Simulation summary

[r2SCAN with HSE06 band edges] tetragonal Sm2Ti2O5S2 (space group No. 139), O-site N (N_O), 8g position, fractional coordinates 0, 0.5, 0.1, growth environment where the defect forms most readily: E_form at the VBM (q = +1) = 2.96 eV, E_form at the VBM (q = 0) = 2.30 eV, E_form at the VBM (q = -1) = 2.30 eV
[r2SCAN with HSE06 band edges] cubic lithium hydride (space group No. 225), H vacancy (V_H), under the most favorable growth conditions for the defect: E_form at the VBM (q = +1) = -2.21 eV, E_form at the VBM (q = 0) = 0.61 eV, E_form at the VBM (q = -1) = 4.66 eV
[r2SCAN with HSE06 band edges] monoclinic Cu2Ga2Se3S (space group No. 5), S-site F (F_S), under the most favorable growth conditions for the defect: E_form at the VBM (q = +1) = 0.81 eV, E_form at the VBM (q = 0) = 2.19 eV, E_form at the VBM (q = -1) = 2.99 eV
[r2SCAN+rVV10 with HSE06 band edges] Cd4SeS3 (space group Pmn21), N on Se's site, in the growth that favours it most (remark: further charges may be stable): E_form at the VBM (q = +2) = 3.98 eV, E_form at the VBM (q = +1) = 3.89 eV, E_form at the VBM (q = 0) = 3.54 eV, E_form at the VBM (q = -1) = 4.07 eV
[r2SCAN with HSE06 band edges] GaAl3P4 (space group P-43m), P on Al's site, in the growth that favours it most: E_form at the VBM (q = +2) = -0.76 eV, E_form at the VBM (q = +1) = 0.50 eV, E_form at the VBM (q = 0) = 2.09 eV, E_form at the VBM (q = -1) = 4.31 eV, E_form at the VBM (q = -2) = 6.97 eV
[r2SCAN with HSE06 band edges] cubic Bi3Al5O12 (space group No. 230), O-site Cl (Cl_O), under the most favorable growth conditions for the defect: E_form at the VBM (q = +1) = 1.42 eV, E_form at the VBM (q = -1) = 8.56 eV
[r2SCAN+rVV10 with HSE06 band edges] cubic cesium potassium antimonide, K vacancy (V_K), under the most favorable growth conditions for the defect (remark: further charges may be stable): E_form at the VBM (q = -1) = 0.72 eV
[r2SCAN+rVV10 with HSE06 band edges] CuAlBr4 (space group P-42c), Tm on Cu's site, in equilibrium with the phases into which the crystal would decompose: E_form at the VBM (q = +2) = 1.28 eV, E_form at the VBM (q = +1) = 2.95 eV, E_form at the VBM (q = 0) = 4.86 eV, E_form at the VBM (q = -1) = 8.69 eV, E_form at the VBM (q = -2) = 12.11 eV
[r2SCAN with HSE06 band edges] monoclinic TiSnO4 (space group No. 8), Sn-site Al (Al_Sn), Wyck. 2a, frac. coords. 0.68 0 0.15, most defect-favoring growth limit: E_form at the VBM (q = +1) = 1.55 eV, E_form at the VBM (q = 0) = 1.71 eV, E_form at the VBM (q = -1) = 2.28 eV
[r2SCAN with HSE06 band edges] monoclinic Al4SiO8 (space group No. 12), Al-site Co (Co_Al), 4i site at (0.24, 0, 0.64), under the growth conditions most favorable for the defect: E_form at the VBM (q = -1) = 3.93 eV, E_form at the VBM (q = -2) = 10.43 eV
[r2SCAN with HSE06 band edges] monoclinic Sr4Bi2O9 (space group No. 14), Bi interstitial (Bi_i), host decomposition products as atomic reservoirs (remark: further charges may be stable): E_form at the VBM (q = +1) = 1.52 eV
[r2SCAN+rVV10 with HSE06 band edges] monoclinic PdSe2O5 (space group No. 15), Pd interstitial (Pd_i), host decomposition products as atomic reservoirs: E_form at the VBM (q = +1) = 1.17 eV, E_form at the VBM (q = 0) = 2.46 eV